Simulation summary

Within r2SCAN, GdRhIn in P6̄2m is found to have a ρλ figure of merit along the worst transport axis of 34.6 ×10⁻¹⁶ Ω m².
Within r²SCAN+rVV10, PbAuF₄ in P1̄ is found to have an energy above the convex hull of 18 meV per atom, a cohesion energy of 3.59 eV atom⁻¹, a density of 8.39 g/cc and a formation enthalpy with spin-orbit coupling of -1.788 eV atom⁻¹.
delta-zinc dicyanoaurate(I) was studied in r2SCAN, where its conduction-band effective mass along a equals 0.64 m_0, its me* along b equals 2.1 m_0 and its out-of-plane (⊥ ab) electron effective mass m* equals 48 m_0.
Within DD-RSH-CAM, S vacancy in AgInSeS in Cc is found to have a (2+/0) charge transition level above the VBM of 0.66 eV and a (2+/0) charge transition level below the CBM of 0.97 eV.